First-principles data

compound & symmetry & theory & result \\
\hline
GaIr$_{2}$YCa & Imm2 & DFT (r2SCAN) & cell volume 201.6 Å³; number of formula units Z 2; volume per atom 20.16 Å³ \\
TiCu$_{3}$CsSe$_{4}$ & P2$_{1}$/m & DFT (r2SCAN) & cell volume (18 atoms) 449.8 Å³ \\
InBiSe$_{3}$ & R3m & HSE06+D3(BJ) & cell volume (hexagonal axes, Z = 3) 384.9 Å³ \\
Ga$_{2}$Ir$_{2}$Ta$_{2}$Zr & R$\bar{3}$m & DFT (r2SCAN) & cell volume (hexagonal axes) 381.7 Å³; number of atoms in the cell 21 \\
GeIrF6 & P3 & DFT (PBEsol) & cell volume 314.3 Å³; number of formula units Z 3; volume per atom 13.09 Å³ \\
Pb2MgSe3 & Immm & DFT (r2SCAN) & cell volume 319.4 Å³; number of formula units Z 2 \\
Bi$_{4}$Al$_{4}$Sc & P2$_{1}$/c & r2SCAN+rVV10 & cell volume 1847 Å³; number of atoms in the cell 72 \\
AlPd$_{3}$Ca$_{3}$ & Cmcm & DFT (r2SCAN) & cell volume (28 atoms) 625.2 Å³ \\
RuCuNiPt & Pmmm & vdW-DF3-opt1 & cell volume (4 atoms) 50.88 Å³ \\
TiNi$_{2}$SiO$_{6}$ & P2$_{1}$/c & r2SCAN+U & cell volume 414.4 Å³; number of atoms in the cell 40 \\
Ir4Au5 & I4/mmm & PET-OMat-S (machine-learned potential) & cell volume (Z = 2) 298.9 Å³ \\
Zn$_{7}$MgS$_{4}$O$_{4}$ & Cm & DFT (LDA) & cell volume 476.2 Å³; number of atoms in the cell 32 \\
Bi$_{2}$Hf$_{2}$CdMg & Cmcm & DFT (PBEsol) & cell volume (24 atoms) 572.4 Å³ \\
Pb$_{4}$TlCs$_{3}$Br$_{12}$ & Pm & PET-OMAD-S (machine-learned potential) & cell volume (20 atoms) 712.2 Å³ \\
cubic diamond (C) & - & WC & cell volume 46.00 Å³; number of atoms in the cell 8 \\
Ti4CuZn & P4/mmm & PET-OMat-S (machine-learned potential) & cell volume 95.13 Å³; number of atoms in the cell 6 \\